Task: estimate the DFT (r2SCAN) result for AgAlSe₂ (silver aluminium selenide) in R3̄m.
Answer: conventional cell volume (hexagonal axes, 12 atoms) 277.5 Å³